Computed values

YHSe (P6_3/mmc, no. 194) by r2SCAN meta-GGA => magnetic moment per formula unit 0.00 μB
Co8NiCu6 (P-3m1, no. 164) by r2SCAN meta-GGA (remark: the magnetic order is undecided) => magnetic moment per formula unit 15.25 μB
FePS3 (C2/m, no. 12) by MS2 => total spin moment per formula unit 0.00 μB
HfTiIr2 (P4/mmm, no. 123) by r2SCAN meta-GGA => total spin moment 0.00 μB per formula unit